Calculated properties

crystal  space group  theory  in-plane hole effective mass [m0]  density of states effective mass of holes [m0]  valence band effective density of states Nv at 300 K [cm⁻³]  separation of the two highest valence bands in the VBM spin channel [eV]  energy offset to the valence-band maximum of the other spin channel [eV]
MnAlCl6  C2  r2SCAN+U+rVV10  3.8  2.8  1.1e+20  0.80  0.93
NpH4I5  P1  r2SCAN+rVV10  29  7.8  5.4e+20  0.04  0.09